First-principles data

Within HSE06, triclinic GaAl₂InAsPSb₂ (P1, No. 1) ((2,2) superlattice) is found to have a mean distance from As to its 4 nearest neighbours of 2.506 Å.
The (100) facet of orthorhombic Al₄BaS₇ (Pmn2₁, No. 31) was studied in r2SCAN, where its surface energy equals 0.6 J/m2.